DFT results

Compound; Symmetry; Functional; Anisotropic Migdal–Eliashberg critical temperature T_c (r²SCAN, SOC-corrected where applicable) [K]
CaZr2Pd9; P4/mmm; anisotropic Eliashberg theory in r²SCAN; 0.0